First-principles data

compound & space group & theory & result \\
\hline
Au6 Sc1 Zn6 & #71 & r2SCAN & resistivity times mean free path along worst axis 16.4 ×10⁻¹⁶ Ω m² \\
PdZn & C2/m & r2SCAN & resistivity times mean free path along worst axis 13.8 ×10⁻¹⁶ Ω m² \\
Ir1 Mg3 Pd2 Y3 & #189 & r2SCAN & resistivity times mean free path along worst axis 34.3 ×10⁻¹⁶ Ω m² \\
Ca3 Mg2 Zn9 & #71 & r2SCAN & resistivity times mean free path along worst axis 19.6 ×10⁻¹⁶ Ω m² \\
SrAu3Be & P4/nmm & r2SCAN & resistivity times mean free path along worst axis 18.2 ×10⁻¹⁶ Ω m² \\
In1 Pd3 Sr2 & #194 & r2SCAN & resistivity times mean free path along worst axis 21.8 ×10⁻¹⁶ Ω m² \\
Al1 Au1 Tm1 & #62 & r2SCAN & resistivity times mean free path along worst axis 29.3 ×10⁻¹⁶ Ω m² \\
Au2 La2 Sn1 & #71 & r2SCAN & resistivity times mean free path along worst axis 20.6 ×10⁻¹⁶ Ω m² \\
In1 Mg4 Sn4 & #87 & r2SCAN & resistivity times mean free path along worst axis 13.1 ×10⁻¹⁶ Ω m² \\
Mn2NbGa & P4/mmm & r2SCAN & resistivity times mean free path along worst axis 14.4 ×10⁻¹⁶ Ω m²; spin polarisation of current 24 % \\
Ag2 In1 & #63 & r2SCAN & resistivity times mean free path along worst axis 11.3 ×10⁻¹⁶ Ω m² \\
Al3 In2 Sn1 Sr5 & #187 & r2SCAN & resistivity times mean free path along worst axis 44.6 ×10⁻¹⁶ Ω m² \\